DFT results

Q: What does DFT (r2SCAN) give for GeMg2Sr in P4/nmm, no. 129?
A: The formation energy from the elements is -0.4 eV/atom.

Q: What does r2SCAN+rVV10 give for Ag2CaF12 in P-4m2, no. 115?
A: The E_hull is 55 meV atom⁻¹, the E_coh is 2.76 eV/atom and the mass density is 3.57 g/cm³.